At the r2SCAN meta-GGA level, Co4WNb in F-43m shows a calculated density of 11.22 g/cm3, an avg. NN distance rNN of 2.512 Å, an a-axis lattice constant of 6.720 Å and a ⟨dNN⟩ (W site, 16-fold coordination) of 2.817 Å.
At the r2SCAN+U level, Na3VAsO7C in P2_1/m shows an energy above the convex hull of 57 meV per atom and a calculated density of 3.29 g/cm3.
According to r2SCAN meta-GGA, Ti4Ga2CO in P-3m1 has an electric field gradient Vzz at Ga of -14.7 ×10²¹ V/m², a Ga quadrupolar asymmetry parameter ηQ of 0.00, a Ga NQCC (absolute value) of 60.8 MHz, a frequency of the uppermost Ga NQR line of 30.4 MHz, an electric field gradient Vzz at C of 0.30 ×10²¹ V/m² and a C quadrupolar asymmetry parameter ηQ of 0.00.
According to r2SCAN+rVV10, AlPdSrBa in R3m has a modulus of rigidity (G) of 5.7 GPa, an E of 15.5 GPa, a negative ratio of transverse to axial strain of 0.37, a calculated density of 4.14 g/cm3, an incompressibility K of 18.9 GPa and an elastic anisotropy (universal index) of 1.7.
At the r2SCAN + spin-orbit coupling level, SnAg2Se2S in Cmc2_1 (remark: The undoped crystal's own electrons and holes change the coefficient by 10 μV/K or more up to 10¹⁸ per cm³ at 300 K, up to 10¹⁹ at 600 K and up to 10²⁰ at 900 K, and the second set's often at heavier doping and lower temperature too. Those values, of which some even have their sign reversed, hang on the gap, and on giving electrons and holes the same relaxation time. r2SCAN usually makes a gap too narrow. HSE06 gives these bands a gap of 0.80 eV) shows a S (undoped, 300 K) of -350 μV K⁻¹, a S (undoped, 600 K) of -177 μV K⁻¹ and a S (undoped, 900 K) of -128 μV K⁻¹.
According to r2SCAN meta-GGA, a (100)-oriented surface of CuAg4F5 in I4/m (terminated by F over Ag) has a change in distance of the outermost F atoms from the slab midplane on relaxation of -0.15 Å.
According to r2SCAN with HSE06 band edges, the point defect O(i) in Zn2MoO7Te in P2_1 (remark: further charges may be stable) has a number of singly occupied orbitals in the +2 charge state of 2, a number of singly occupied orbitals in the 0 charge state of 0.00 and a number of singly occupied orbitals in the -2 charge state of 0.00.
At the HSE06 + spin-orbit coupling level, electrons as charge carriers in Ba3Te2S in P-3m1 shows a S (900 K, doping 1e+18 cm⁻³) of -633 μV K⁻¹, a S (900 K, doping 1e+19 cm⁻³) of -436 μV K⁻¹, a S (900 K, doping 1e+20 cm⁻³) of -242 μV K⁻¹ and a S (900 K, doping 1e+21 cm⁻³) of -80 μV K⁻¹.
According to HSE06 hybrid DFT, calcite-type gallium borate in R-3c (remark: doubtful: it includes the strain energy of another functional's geometry) has a formation energy of -2.26 eV atom⁻¹.
According to r2SCAN meta-GGA, LaBaB12 in P4/mmm has a K0 of 166 GPa.
At the DFT (PBEsol) level, CdPbSe2 in Pmc2_1 shows a wavenumber of the lowest-lying optical phonon at the Brillouin zone centre (negative if imaginary) of 13.23 1/cm, an average ε∞ of 8.271 and a polarization-averaged long-wavelength refractive index of 2.876.
According to r2SCAN+rVV10 shifted to the HSE06 gap, C18H14FNO3S in P-1 has a direct-transition absorption onset at α = 1 × 10⁴ cm⁻¹ of 4.33 eV, a calculated optical absorption onset relative to Eg of 0.11 eV, a direct-transition absorption onset at α = 10 × 10⁴ cm⁻¹ of 4.90 eV, a direct absorption coefficient at 589 nm of 0.00 per μm and an ideal solar cell efficiency for a 0.5 μm thick absorber with direct absorption only of 0.0 %.
At the r2SCAN+SOC level, a (110)-oriented surface of TiZr4C5 in I4/mmm (9.2 Å film) shows a near-Fermi-level density of states (DOS, window half-width ≈ 0.2 eV) of 0.133 states/eV per atom.
According to AK13, Sc4Cu4Se7S in Imm2 (on the lattice of Cu4In4Se7S) has an orientationally averaged effective hole mass (harmonic average) of 1.233 mₑ.
At the r2SCAN + spin-orbit coupling level, electrons as charge carriers in protoenstatite (magnesium metasilicate) shows a S (900 K, doping 1e+18 cm⁻³) of -532 μV K⁻¹, a S (900 K, doping 1e+19 cm⁻³) of -336 μV K⁻¹ and a S (900 K, doping 1e+20 cm⁻³) of -154 μV K⁻¹.
According to r2SCAN+rVV10, SnGaRbTe3 in Cmcm has an αs (opaque sample) of 67 %, a visible light transmission (VLT) through a 10 nm film of 45 %, a width of the hyperbolic frequency range of 0.00 eV and an interband ε2 averaged over 800–2500 nm of 3.4.
According to r2SCAN meta-GGA, SnZn2Au4Cu in R-3m has a mean atoms-in-molecules (AIM) basin volume for Cu of 11.2 Å³, a mean atoms-in-molecules (AIM) basin volume for Au of 20.9 Å³, a mean atoms-in-molecules (AIM) basin volume for Zn of 11.8 Å³ and a mean atoms-in-molecules (AIM) basin volume for Sn of 20.1 Å³.
At the r2SCAN+U level, HfCeF7 in P2_1 shows a number of electrons in occupied 5d states per Ce atom of 0.9, a cerium 5d band centre (filled states only, valence band top at zero) of -6.38 eV, a number of electrons in occupied 4f states per Ce atom of 1.1, a cerium 4f band centre (filled states only, valence band top at zero) of -0.27 eV, a number of electrons in occupied 5d states per Hf atom of 1.4 and a hafnium 5d band centre (filled states only, valence band top at zero) of -6.87 eV.
At the HSE06 hybrid DFT level, the point defect Si(Mg) in olivine-type Mg2SiS4 (site 4a at 0 0 0) shows an ε(2+/+) − Ev of 1.68 eV, an Ec − ε(2+/+) of 2.35 eV, an ε(+/0) − Ev of 1.85 eV and an Ec − ε(+/0) of 2.17 eV.
At the r2SCAN with HSE06 band edges level, the point defect V(In) in Ga3InN4 in P-43m (in equilibrium with the phases into which the crystal would decompose) shows a defect formation energy at mid-gap of 5.80 eV.
According to r2SCAN+rVV10, the monolayer MoTe2/Sc (0001) interface has a Wad (unrelaxed) of 1.55 J/m², a vertical distance between the monolayer and the surface of 2.57 Å, a contact work function of 3.48 eV and a sheet-induced vacuum level shift of 0.744 eV.
At the r2SCAN meta-GGA level, PuTlSbO6 in Cm shows an electron effective mass mn* (density of states) of 7.9 mₑ, an effective conduction band density of states (300 K) of 5.6e+20 per cm³, a ΔE to next CB (same spin) of 0.00 eV, a separation between Ec↑ and Ec↓ of 0.52 eV, a hole eff. mass of 13 mₑ and a mdh* of 6.7 mₑ.
According to r2SCAN+rVV10, Nb3BiTe3 in P6_3/m has a modulus of rigidity (G) of 35.1 GPa, an E of 89.8 GPa, a negative ratio of transverse to axial strain of 0.28, a calculated density of 7.84 g/cm3, an incompressibility K of 66.3 GPa and an elastic anisotropy (universal index) of 1.1.
At the r2SCAN+rVV10 level, CdCs4Sb2 in R-3m shows a VB1–VB2 splitting of 0.23 eV.